DFT results

With r²SCAN, we obtain for PtInF7 [P21/c] an electron mass (at 2° from c) of 0.77 m_e, an electron mass (along b) of 1.1 m_e and an electron mass (at 2° from the normal to the bc plane) of 1.8 m_e.

Calculations on holes in In4SeS5 [Pmmn] with HSE06 + SOC yield a highest power factor over relaxation time (300 K) of 8.1 ×10¹⁰ W/(m K² s), a highest power factor over relaxation time (600 K) of 19 ×10¹⁰ W/(m K² s) and a highest power factor over relaxation time (900 K) of 28 ×10¹⁰ W/(m K² s).